Simulation summary

Formula, Symmetry, Method, Result
Li5BaHg2, No. 166, DFT-r2SCAN, "volume of the unit cell (hexagonal axes, 24 atoms) 542.6 Å³"
SiHF3, No. 14, r²SCAN+D4, volume of the unit cell 275.0 Å³; number of atoms in the cell 20